First-principles data

a constant relaxation time in r2SCAN with spin-orbit coupling gives monoclinic SbI3Cl6 (space group C2/m) (temperature: 300, doping: 20) a constant-relaxation-time thermoelectric power for 10²⁰ electrons/cm³ at 300 K of -230 μV/K and a Seebeck coefficient at 300 K and a hole concentration of 10²⁰ cm⁻³ in the constant relaxation time approximation of 275 μV/K.